First-principles data

When TaPt3 (P6_3/mmc, hexagonal) is calculated with DFT-r2SCAN, the plasma frequency is 3.52 eV, the rms Fermi velocity is 4.05 ×10⁵ m/s, the resistivity times mean free path is 17.8 ×10⁻¹⁶ Ω m², the lowest plasma frequency is 3.38 eV, the highest plasma frequency is 3.79 eV and the resistivity times mean free path along best axis is 16.0 ×10⁻¹⁶ Ω m².
When Mg2Pt5Sb (Pbam, orthorhombic) is calculated with DFT-r2SCAN, the plasma frequency is 3.44 eV, the rms Fermi velocity is 3.99 ×10⁵ m/s, the resistivity times mean free path is 18.8 ×10⁻¹⁶ Ω m², the lowest plasma frequency is 3.17 eV, the highest plasma frequency is 3.65 eV and the resistivity times mean free path along best axis is 18.2 ×10⁻¹⁶ Ω m².
We ran DFT-r2SCAN on Zr3Ni7P4 (C2/m, monoclinic) and found that its plasma frequency is 2.09 eV, its rms Fermi velocity is 2.15 ×10⁵ m/s, its resistivity times mean free path is 26.6 ×10⁻¹⁶ Ω m², its lowest plasma frequency is 1.64 eV, its highest plasma frequency is 2.33 eV and its resistivity times mean free path along best axis is 21.7 ×10⁻¹⁶ Ω m².
When Sr4Pd2Ag (Cm) is calculated with DFT-r2SCAN, the plasma frequency is 2.56 eV, the rms Fermi velocity is 4.61 ×10⁵ m/s, the resistivity times mean free path is 37.3 ×10⁻¹⁶ Ω m², the lowest plasma frequency is 2.09 eV, the highest plasma frequency is 2.98 eV and the resistivity times mean free path along best axis is 28.8 ×10⁻¹⁶ Ω m².
When ScTiB4 (Immm, orthorhombic) is calculated with DFT-r2SCAN, the plasma frequency is 5.01 eV, the rms Fermi velocity is 6.40 ×10⁵ m/s, the resistivity times mean free path is 12.8 ×10⁻¹⁶ Ω m², the lowest plasma frequency is 4.84 eV, the highest plasma frequency is 5.14 eV and the resistivity times mean free path along best axis is 12.3 ×10⁻¹⁶ Ω m².
We ran DFT-r2SCAN on Mg2Ag9Al4 (P-3m1, trigonal) and found that its plasma frequency is 7.30 eV, its rms Fermi velocity is 12.0 ×10⁵ m/s, its resistivity times mean free path is 11.4 ×10⁻¹⁶ Ω m², its lowest plasma frequency is 6.93 eV, its highest plasma frequency is 7.48 eV and its resistivity times mean free path along best axis is 10.9 ×10⁻¹⁶ Ω m².
We ran DFT-r2SCAN on Ba2SrMg (P4mm) and found that its plasma frequency is 2.19 eV, its rms Fermi velocity is 3.27 ×10⁵ m/s, its resistivity times mean free path is 37.5 ×10⁻¹⁶ Ω m², its lowest plasma frequency is 1.27 eV, its highest plasma frequency is 2.52 eV and its resistivity times mean free path along best axis is 30.2 ×10⁻¹⁶ Ω m².
We ran DFT-r2SCAN on Y3RhIr2Zn2In (Amm2, orthorhombic) and found that its plasma frequency is 3.41 eV, its rms Fermi velocity is 3.84 ×10⁵ m/s, its resistivity times mean free path is 17.7 ×10⁻¹⁶ Ω m², its lowest plasma frequency is 3.12 eV, its highest plasma frequency is 3.60 eV and its resistivity times mean free path along best axis is 14.6 ×10⁻¹⁶ Ω m².